formula  space group  functional  electric field gradient (EFG) V_zz at lithium nuclei [×10²¹ V/m²]  quadrupole asymmetry parameter for lithium  absolute value of the nuclear quadrupole coupling constant of lithium [MHz]  position of the highest-frequency peak in the lithium NQR spectrum [MHz]  electric field gradient (EFG) V_zz at cobalt nuclei [×10²¹ V/m²]  quadrupole asymmetry parameter for cobalt
lithium actinium cobalt oxide (LiAc2CoO6)  No. 139  r2SCAN+U  0.02  0.18  0.020  0.010  16.6  0.26